At the r2SCAN meta-GGA level, Cu2CdSnSe2S2 in C2 shows a volume of the conventional unit cell (16 atoms) of 365.0 Å³ and a volume per atom of 22.81 Å³.
According to r2SCAN meta-GGA, CrGa₂TeO₈ in Cmmm has a volume of the conventional unit cell of 245.5 Å³, a number of atoms in the cell of 24 and a volume per atom of 10.23 Å³.
According to r2SCAN meta-GGA, Y3Sc3NiTe2 in P-62m has a volume of the conventional unit cell (Z = 1) of 218.4 Å³.
At the DFT (PBEsol) level, lonsdaleite (carbon) shows a volume of the conventional unit cell (4 atoms) of 22.59 Å³.